Calculated properties

With r2SCAN meta-GGA, we obtain for HgTcF5 (C2/c) a volume of the conventional unit cell of 429.2 Å³, a number of atoms in the cell of 28 and a volume per atom of 15.33 Å³.
With r2SCAN meta-GGA, we obtain for the palladium beryllium silicide PdBeSi (F-43m, No. 216) a volume of the conventional unit cell (12 atoms) of 169.8 Å³.
Calculations on BaNa6P (R-3m) with WC yield a volume of the conventional unit cell (hexagonal axes, 24 atoms) of 913.9 Å³.
Calculations on intermetallic TaMn₂Ga₅ (I4/mmm, No. 139) with r2SCAN meta-GGA yield a volume of the conventional unit cell of 235.2 Å³ and a number of formula units Z of 2.
Calculations on the tantalum cobalt nickel silicide TaCoNiSi₂ (I-4m2, No. 119) with SevenNet-0 (machine-learned potential) (remark: doubtful: it relaxed to a cell whose proportions differ from the given one's by over 8%) yield a volume of the conventional unit cell (10 atoms) of 129.0 Å³.
With DFT (PBEsol), we obtain for the lanthanum yttrium lutetium oxide LaYLu₂O₆ (R32, No. 155) a volume of the conventional unit cell (hexagonal axes, 30 atoms) of 416.3 Å³.
With RPBE, we obtain for the barium calcium copper silicide BaCaCu₂Si₂ (Pmm2, No. 25) a volume of the conventional unit cell of 143.2 Å³ and a number of formula units Z of 1.
With r2SCAN meta-GGA, we obtain for Ti3Pt2CuO (Fd-3m) a volume of the conventional unit cell of 1504 Å³ and a number of formula units Z of 16.
With PET-OMat-S (machine-learned potential), we obtain for the magnesium copper arsenide MgCuAs (P6₃mc, No. 186) a volume of the conventional unit cell (6 atoms) of 100.6 Å³.
With DFT (PBEsol), we obtain for AgCuAuI₂Br₂ (C2, No. 5) a volume of the conventional unit cell (14 atoms) of 414.5 Å³.
With DFT (PBEsol), we obtain for the mercury zinc sulfide HgZn₂S₃ (Cm, No. 8) a volume of the conventional unit cell of 253.3 Å³ and a number of formula units Z of 2.
With r2SCAN meta-GGA, we obtain for the sodium mercury sulfide Na₂HgS₂ (Ibam, No. 72) a volume of the conventional unit cell (20 atoms) of 483.0 Å³.